Computed values

DFT-r2SCAN gives As3 Ge1 La2 Rh4 in P$\bar{4}$m2 a La 5d partial density of states at the Fermi level per eV per La atom of 0.66, a La 4f partial density of states at the Fermi level per eV per La atom of 0.095, a Rh 4d partial density of states at the Fermi level per eV per Rh atom of 0.62, a Ge 4s partial density of states at the Fermi level per eV per Ge atom of 0.076, a Ge 4p partial density of states at the Fermi level per eV per Ge atom of 0.33 and an As 4s partial density of states at the Fermi level per eV per As atom of 0.035.
DFT-r2SCAN gives Ag1 La2 Zn2 in C2/m an E$_{form}$ of -0.32 eV/atom.